Calculated properties

- Hf2V3Ir [No. 166]: r²SCAN plasma energy (a) 3.0 eV, plasma energy (c) 3.4 eV